Simulation summary

formula  symmetry  method  result
BaTi(CN2)F4  C2/m  r2SCANh  unit cell volume 256.3 Å³; number of formula units Z 2
Y2AuC  P63/mmc  r2SCAN meta-GGA  unit cell volume (8 atoms) 164.5 Å³
Ta₂GeSi₃  P4mm, #99  r2SCAN meta-GGA  unit cell volume 89.40 Å³; number of formula units Z 1; volume per atom 14.90 Å³
RbCaSbI₆  P312, #149  r2SCAN meta-GGA  unit cell volume (Z = 1) 438.3 Å³